crystal, space group, case, theory, remark, E_form [eV]
BaMgSi, Pnma, "neutral silicon vacancy defect (v_Si), 24-atom supercell, elemental reference states", r²SCAN-L, doubtful: it includes the strain energy of another functional's geometry, 2.1
RuWO5, Pmma, "neutral oxygen vacancy defect (v_O) (next to 2 O, 1 Ru and 2 W), 28-atom supercell, elemental reference states", r²SCAN+rVV10, -, 4.0
NaTaOCl4, -, "neutral sodium vacancy defect (v_Na) in a sheet, 28-atom supercell, elemental reference states", SCAN, doubtful: it includes the strain energy of another functional's geometry, 5.1
Pb5Zr2Ti3O15, Pmm2, "neutral O vacancy, O-rich", HSE06, -, 4.7
Zn3AsBr2I, Pm, "neutral Zn vacancy (next to 1 As, 1 Br and 2 I), 28-atom cell, from the pure elements", LDA, -, 1.4
Sc3C4, P4/mnc, "neutral scandium vacancy defect (v_Sc), Wyckoff position 16i (0.1, 0.71, 0.14), Sc-rich limit", r²SCAN, -, 5.0
YPd4Sb2, P4_2/mnm, "neutral palladium vacancy defect (v_Pd), 28-atom supercell, elemental reference states", PBEsol, -, 1.1
GaAlP2, P2_1/m, "neutral phosphorus vacancy defect (v_P) (next to 1 Al, 2 Ga and 1 P), 32-atom supercell, elemental reference states", PET-OMat-S (machine-learned potential), -, 2.5
quartz-type BPO4, P3_121, "neutral phosphorus vacancy defect (v_P), phosphorus-rich environment", r²SCAN, -, 13.5
La2Ir4CuGa3, P-4m2, "neutral copper interstitial (Cu_i), 30-atom supercell, elemental reference states", SG4, doubtful: it includes the strain energy of another functional's geometry, 1.1
Ca5Cu2In, Fmmm, "neutral calcium vacancy defect (v_Ca) (9-fold site), 32-atom supercell, elemental reference states", vdW-DF2, doubtful: it includes the strain energy of another functional's geometry, 1.1
LaMg5Ir2, Immm, "neutral Mg vacancy, Mg-rich", r²SCAN, -, 1.4
Hf2VSnS8, P2/m, "neutral hafnium vacancy defect (Va_Hf), 36-atom supercell, elemental reference states", rVV10, -, 6.6
YAuSi, P-6m2, "neutral silicon-on-gold antisite (Si_Au), 36-atom supercell, elemental reference states", rev-vdW-DF2, doubtful: it includes the strain energy of another functional's geometry, 0.5
Bi2S6O21, P-1, "neutral oxygen vacancy defect (v_O), oxygen-rich environment", r²SCAN, -, 1.9
Mg2Tl, P31m, "neutral hydrogen interstitial (H_i), 54-atom host supercell, Mg-rich regime", PET-MAD-S 1.6 (machine-learned potential), -, 0.3
CaPt2Zn4, I4/mmm, "neutral Zn vacancy, Zn-rich", r²SCAN, -, 0.4
CaRu2BGe2, P4/mmm, "neutral calcium-on-ruthenium antisite (Ca_Ru), 24-atom supercell, elemental reference states", SCAN, doubtful: it includes the strain energy of another functional's geometry, 2.9
Ti4SnBiN2, P-6m2, "neutral nitrogen vacancy defect (v_N), 32-atom supercell, elemental reference states", r²SCAN+rVV10, -, 4.6
TiNiPt2, P4/mmm, "neutral nickel vacancy defect (v_Ni), nickel-rich environment", r²SCAN, -, 1.5
BaO3, Aea2, "neutral oxygen vacancy defect (v_O), 4a site (0, 0, 0.47), O-rich conditions", r²SCAN, -, 0.1
Al6PAs5, C2, "neutral arsenic vacancy defect (v_As) (site 3 of 3), 48-atom supercell, elemental reference states", r²SCAN, -, 4.5
UV2O6, P-31m, "neutral krypton interstitial (Kr_i), 27-atom supercell, elemental reference states", r²SCAN, doubtful: it includes the strain energy of another functional's geometry, 6.3
Y4CoGa3, Pmm2, "neutral gallium vacancy defect (v_Ga) (site 1 of 3), 32-atom supercell, elemental reference states", MACE-MPA-0 (machine-learned potential), -, 2.1
MgY2AlN, P4/mmm, "neutral yttrium-on-aluminum antisite (Y_Al), 30-atom supercell, elemental reference states", HSE06, doubtful: it includes the strain energy of another functional's geometry, 4.5
Ti3GeN2, P6_3/mmc, "neutral titanium vacancy defect (v_Ti) (6-fold site), 48-atom supercell, elemental reference states", PBEsol, -, 4.0
In4Al3P6As, P1, "neutral indium vacancy defect (v_In) (site 1 of 4), 28-atom supercell, elemental reference states", HSE06, doubtful: it includes the strain energy of another functional's geometry, 5.1
LaInOSe2, Aem2, "neutral Se vacancy (next to 1 In), 30-atom cell, from the pure elements", SG4, doubtful: it includes the strain energy of another functional's geometry, 1.5
Nb2Ru3Al, P4/mmm, "neutral ruthenium vacancy defect (v_Ru) (8-fold site), 24-atom supercell, elemental reference states", PET-OMAD-S (machine-learned potential), -, 1.8
Mg2ZnO3, Cmmm, "neutral magnesium vacancy defect (v_Mg) (site 3 of 3), 48-atom supercell, elemental reference states", SOGGA, doubtful: it includes the strain energy of another functional's geometry, 7.2
Ga3Al2B3P8, P222, "neutral phosphorus vacancy defect (v_P) (next to 1 B), 32-atom supercell, elemental reference states", MACE-MPA-0 (machine-learned potential), -, 1.8
Lu14Si14O47, P1, "neutral silicon vacancy defect (v_Si), silicon-rich environment", r²SCAN, -, 2.6